Simulation summary

Mg₆Ni₂Ag in #71
functional: r²SCAN
density of states at the Fermi level: 0.41 per eV per atom

La3Cu3Bi4 in I-43d
functional: r²SCAN+rVV10 shifted to the HSE06 gap
refractive index in the long-wavelength limit: 4.88
electronic contribution to the dielectric constant: 23.8
589 nm refractive index: 4.61
photon energy hν at the 1 per micron onset of direct absorption: 0.77 eV
calculated optical absorption onset relative to E_g: 0.23 eV
photon energy hν at the 10 per micron onset of direct absorption: 1.21 eV

TaNbRu2Sb2 in Pm
functional: r²SCAN
energy above hull (E_hull): 0.0 meV per atom
cohesive energy per atom: 5.84 eV/atom
calculated density: 10.23 g/cm³
ΔE_f with SOC: -0.495 eV/atom

Sr₃Rh₃Zn in #63
functional: r²SCAN
R at λ = 450 nm: 46 %
R at λ = 550 nm: 52 %
R at λ = 633 nm: 54 %
R at λ = 650 nm: 54 %

Ba₂RhSn₆ in #164
functional: r²SCAN
calculated band gap including spin-orbit coupling: 0.00 eV

SnCd₂Te₃ in #31
functional: GW (G0W0 from r²SCAN)
calculated minimum direct band gap: 2.209 eV

CaRuBN in #129
functional: r²SCAN
L*: 77
CIELAB red-green coordinate a*: 8
CIELAB b* (+ yellow, − blue): -2
metric chroma C*_ab: 8

Sc₃MnRu₄ in #123
functional: r²SCAN
mean Bader basin volume V_Bader of Sc: 9.9 Å³
mean Bader basin volume V_Bader of Mn: 10.9 Å³
mean Bader basin volume V_Bader of Ru: 21.0 Å³

thallium chromate in #12
functional: r²SCAN
electron–LO-phonon coupling constant α_e: 7.70
Fröhlich electron-phonon coupling parameter for holes: 6.36
average ħω_LO: 22 meV

BaIr₂B₂ in #139
functional: r²SCAN
elastic constant C11: 300 GPa
elastic constant C12: 104 GPa
elastic constant C13: 35.7 GPa
elastic constant C33: 137 GPa
elastic constant C44: 32.3 GPa
elastic constant C66: 148 GPa

Sr4Ag3Ga in Pmm2
functional: r²SCAN
hyperbolic bandwidth: 0.00 eV
average interband ε₂ between 800 and 2500 nm: 32

tetragonal perovskite strontium stannate, O 1s XPS peak, reference: IrO2, in space group 136
functional: r²SCAN
binding energy below the valence band edge: 527.94 eV
XPS chemical shift: -2.06 eV
core-level shift in the initial-state approximation: -3.75 eV
final-state part of the XPS binding energy shift: 1.68 eV

Sc₄La₃GaO₁₂ in #2
functional: r²SCAN
calculated density: 5.185 g/cm³
mean NN distance: 2.024 angstrom
a-axis lattice constant: 5.659 angstrom
unit cell dimension b: 5.753 angstrom
c-axis lattice parameter: 8.533 angstrom
average distance from the La site to its 6 nearest neighbors: 2.441 angstrom

YScAl₂ in #123
functional: r²SCAN
R at λ = 450 nm: 56 %
R at λ = 550 nm: 62 %
R at λ = 633 nm: 60 %
R at λ = 650 nm: 59 %

β-In₀.₂₅Ga₁.₇₅O₃–β-Ga₂O₃ heterointerface, strained to β-Ga₂O₃ (010)
functional: a dielectric-dependent hybrid + spin-orbit coupling
band offset CBM(β-Ga₂O₃) − CBM(β-In₀.₂₅Ga₁.₇₅O₃): 0.237 eV
calculated energy gap of β-In₀.₂₅Ga₁.₇₅O₃: 4.85 eV
calculated energy gap of β-Ga₂O₃: 5.04 eV

La3(TeO6)(BO3) in P63, at 600 K
functional: r²SCAN
median mean free path of heat-carrying phonons: 13 nm
median heat-carrier speed: 2.6 km/s
median heat-carrier lifetime: 4.6 ps

K₂ZrWN₄ in #82
functional: r²SCAN
E_f: -1.0 eV/atom

CaIrSi₃ in #107
functional: r²SCAN
phonon-limited resistivity at 300 K along the most conductive direction (r2SCAN): 27.97 μΩ cm
ratio of the largest to the smallest principal resistivity calculated with r2SCAN: 1.30
Ziman resistivity ρ_e-ph at T = 77 K (r²SCAN): 4.25 μΩ cm
phonon-limited (1/ρ)(dρ/dT) at T = 300 K from r2SCAN: 0.383 % per K
electron transport lifetime τ_tr at 300 K (Drude model, r2SCAN): 7.4 fs
r2SCAN plasma frequency: 4.46 eV

KNa₂PtO₂ in #58
functional: r²SCAN
energy above hull (E_hull): 49 meV per atom
cohesive energy per atom: 3.54 eV/atom
calculated density: 4.83 g/cm³
ΔE_f with SOC: -1.140 eV/atom

La2IrGe3 in P6/mmm, Cu substituting for Ir, 1 in 4
functional: PBEsol
average DOS within approximately ±0.4 eV of the Fermi level: 0.458 states/eV per atom

YFe₂AlC in #63
functional: r²SCAN
Fe–C nearest-neighbor distance: 1.82 angstrom
Fe–Al nearest-neighbor distance: 2.45 angstrom
Y–C nearest-neighbor distance: 2.60 angstrom

Ag₂GaSnSe₄ in #82
functional: r²SCAN+rVV10
worst-axis ρ_0λ: 78.8 ×10⁻¹⁶ Ω m²
charge-current spin polarization P_j: -19 %

CuNb2S4 in P3m1
functional: r²SCAN+rVV10
largest atom-resolved magnetic moment: 0.08 μB
μ_0M_s: 0.01 T
absolute DOS spin polarization at E_F: 14 %

B33 HfPt in Cmcm
functional: PBEsol
incompressibility: 195 GPa

La3Ga5SiO14 in P3
functional: r²SCAN shifted to the HSE06 gap
n_⊥c (λ = 589 nm): 1.89
real part of the refractive index for E ∥ c at 589 nm: 1.90
experimental value: La3Ga5SiO14 (langasite, P321): refractive index 1.909 (single crystal, at 589 nm, in the basal plane, 298 K), refractive index 1.921 (single crystal, at 589 nm, along c, 298 K)

ZrIrPdSn in F-43m
functional: r²SCAN
ε_2 at 0.5 eV excluding the intraband (Drude) term: 42
ε_2 at 0.75 eV excluding the intraband (Drude) term: 20
ε_2 at 1 eV excluding the intraband (Drude) term: 12
ε_2 at 1.25 eV excluding the intraband (Drude) term: 17
ε_2 at 1.5 eV excluding the intraband (Drude) term: 18
ε_2 at 2 eV excluding the intraband (Drude) term: 18

Cr₂Pd₈Ge in #71
functional: r²SCAN
Pd–Ge nearest-neighbor distance: 2.38 angstrom
Cr–Pd nearest-neighbor distance: 2.68 angstrom
distance between nearest palladium atoms: 2.70 angstrom

ordered BaMg₀.₅Zn₀.₅ in #123
functional: r²SCAN
L*: 81
CIELAB red-green coordinate a*: -12
CIELAB b* (+ yellow, − blue): 5
metric chroma C*_ab: 13

RhPSe in #198
functional: r²SCAN
electron-phonon contribution to the band gap temperature coefficient at 300 K (fixed lattice): -0.31 meV/K
explicit (electron-phonon) part of the zero-point shift of E_g: -70 meV
constant-volume vibrational band-gap renormalisation at 300 K: -125 meV

Pt₂AgAu in #10, -1% biaxial strain in the (001) plane
functional: SOGGA
volume per atom: 15 Å3/atom

BaAgCuSe₂ in #62
functional: r²SCAN
E_f: -1.1 eV/atom

Ir₄InSn₆ in #121
functional: r²SCAN
Ir 5d orbital occupancy per atom: 8.2
E_F-referenced center of mass of the occupied Ir 5d partial DOS: -3.37 eV
In 5s orbital occupancy per atom: 1.3
E_F-referenced center of mass of the occupied In 5s partial DOS: -5.14 eV
In 5p orbital occupancy per atom: 1.8
E_F-referenced center of mass of the occupied In 5p partial DOS: -4.35 eV